First-principles data

Pd₈Pt₄Zr₃Hf (#139); HSE06 hybrid DFT; unit-cell volume: 509.7 Å³; number of atoms in the cell: 32; volume per atom: 15.93 Å³
TcNb₄Si₃ (#140); r2SCAN meta-GGA; volume of the unit cell: 491.8 Å³; number of formula units Z: 4
CoS2 (Pa-3); BLYP; cell volume: 181.4 Å³; number of formula units Z: 4
SnB₂TiO₆ (#148); DFT (PBEsol); volume of the unit cell (hexagonal axes): 330.8 Å³; number of atoms in the cell: 30
Ti₄Sc₃N₈ (#166); r2SCAN meta-GGA; volume of the conventional unit cell (hexagonal axes): 482.0 Å³; number of formula units Z: 3
PbSn4Se5 (I4/mmm); PET-OMat-S (machine-learned potential); unit cell volume: 565.4 Å³; number of formula units Z: 2
GaZrPd₂ (#225); r2SCANh; volume of the unit cell: 262.1 Å³; number of atoms in the cell: 16
AgSc₂Cd (#123); DFT (PBEsol); unit cell volume (4 atoms): 81.03 Å³
CsRb2Na15As6 (P31m); AM05; unit cell volume: 711.2 Å³; number of formula units Z: 1; volume per atom: 29.63 Å³
PtPd₂Rh₃O₆ (#12); r2SCAN meta-GGA; unit cell volume: 287.5 Å³; number of formula units Z: 2
Al₂GaAu₆ (#15); r2SCAN meta-GGA; unit-cell volume: 629.6 Å³; number of formula units Z: 4; volume per atom: 17.49 Å³
LaCuOTe (P4/nmm); r2SCAN meta-GGA; unit cell volume (8 atoms): 163.4 Å³; volume per atom: 20.43 Å³
TiRhCu (Pnma); r2SCAN meta-GGA; unit cell volume (12 atoms): 165.1 Å³
AlAuZnCa (#36); r2SCAN+SOC; volume of the conventional unit cell: 314.4 Å³; number of atoms in the cell: 16
BiGd₂N (#129); r2SCAN meta-GGA; volume of the unit cell (8 atoms): 193.5 Å³
Au₅La₃Si₂ (#11); r2SCAN meta-GGA; unit cell volume (40 atoms): 928.0 Å³
Al₂BeC₂ (#115); r2SCAN meta-GGA; unit-cell volume: 51.25 Å³; number of atoms in the cell: 5
TiNi6In (P-6m2); r2SCAN meta-GGA; conventional cell volume (8 atoms): 96.16 Å³; volume per atom: 12.02 Å³
TiNb2Ni3Cu3Al3 (Imm2); MACE-MPA-0 (machine-learned potential); unit cell volume: 326.1 Å³; number of atoms in the cell: 24
Hg₄SSe₂Te (#115); PBEsol+U+SOC; unit cell volume (8 atoms): 231.6 Å³
ZnNi5 (Cmmm); DFT (PBEsol); volume of the unit cell: 128.4 Å³; number of formula units Z: 2
wurtzite aluminium antimonide; revPBE; cell volume V: 122.2 Å³; number of atoms in the cell: 4; volume per atom: 30.54 Å³
Cd2AsSe4F (P-3m1); r2SCAN+rVV10; unit-cell volume: 180.6 Å³; number of formula units Z: 1
NaCl-type cadmium(II) selenide; optB88-vdW; unit cell volume: 191.7 Å³; number of formula units Z: 4; volume per atom: 23.96 Å³